Calculated properties

r²SCAN+rVV10 with HSE06 band edges gives the Ta(110)/CaF2(110) interface an electron barrier height of 2.70 eV.